DFT results

According to DFT-LDA, tetragonal Ca6HfSe7S (space group I4mm) has a conventional cell volume (30 atoms) of 751.3 Å³.
According to r2SCAN meta-GGA, rhombohedral Sc5S4Cl2 (space group R-3m) has a volume of the unit cell (hexagonal axes, Z = 3) of 641.2 Å³.
According to DFT (PBEsol), tetragonal ordered In0.625Ga0.375Sb (space group I-4m2) has a unit cell volume of 1035 Å³ and a number of atoms in the cell of 32.
According to r2SCAN meta-GGA, monoclinic TiV4W8Hg2 (space group P2_1/c) has a cell volume of 976.2 Å³ and a number of atoms in the cell of 60.
According to r2SCAN+SOC, monoclinic Ag2ZnGeS4 (space group Pc) has a conventional cell volume of 344.4 Å³, a number of formula units Z of 2 and a volume per atom of 21.52 Å³.
According to DFT (PBE), tetragonal KLaRu2O6 (space group P4/mmm) has a unit cell volume (Z = 1) of 124.0 Å³ and a volume per atom of 12.40 Å³.
According to r2SCAN meta-GGA, TaMoN2 (space group Pnma) has a unit-cell volume of 167.0 Å³, a number of atoms in the cell of 16 and a volume per atom of 10.44 Å³.
At the rev-vdW-DF2 level, trigonal PtOTe (space group P3m1) shows a conventional cell volume of 49.56 Å³ and a number of formula units Z of 1.